Calculated properties

YTe2 in P4/nmm
functional: r²SCAN+rVV10
volume: 28.9 Å³ per atom

tetragonal Ba₄Sb₂O(001) with a tetragonal Cu₂ZnGeS₄(001) overlayer
functional: r²SCAN+rVV10 with HSE06 band edges
valence offset (film less substrate): -1.56 eV
conduction offset (film less substrate): -0.857 eV

Cs$_{3}$BiF$_{6}$ in P2$_{1}$/c, no. 14
functional: r²SCAN
energy above hull: 7 meV/atom
cohesive energy: 3.79 eV/atom
density: 4.83 g/cm³
formation energy with spin-orbit coupling: -2.773 eV/atom

α-Zr in P63/mmc
functional: PBE+D3
bulk modulus: 99 GPa
lab value: bulk modulus = 94.5 GPa (adiabatic, ultrasonics)

SrCa$_{2}$TeO$_{6}$ in P2$_{1}$/c, no. 14
functional: r²SCAN
field gradient Vzz (Sr): -9.02 ×10²¹ V/m²
field gradient's asymmetry (Sr): 0.50
quadrupole coupling size (Sr): 66.5 MHz
highest NQR line (Sr): 10.9 MHz
field gradient Vzz (Ca): -3.21 ×10²¹ V/m²
field gradient's asymmetry (Ca): 0.87

Ag$_{2}$BeGeSe$_{4}$ in I-4, no. 82, H in an interstitial position
functional: r²SCAN with HSE06 band edges
zero phonon line (hole capture at charge -1): 0.89 eV
relaxation energy (hole capture at charge -1): 0.44 eV
emission peak if radiative (hole capture at charge -1): 0.46 eV
emission width at 300 K (hole capture at charge -1): 0.36 eV

GeO$_{2}$ in C2, no. 5
functional: r²SCAN
energy above hull: 130 meV/atom
cohesive energy: 4.87 eV/atom
density: 3.42 g/cm³
lab value: GeO2 (phase not stated): cohesive energy = 5.01 eV per atom (heats of formation), density = 4.228 g/cm³ (given as specific gravity)

Mg2ZnNiO4 in P2/m
functional: r²SCAN+U
gap slope with pressure: 36.6 meV/GPa
theoretical gap slope with log volume: -6.73 eV
theoretical least direct gap slope with log volume: -7.00 eV
log moment slope with log volume: -0.01
hydrostatic bulk modulus: 184 GPa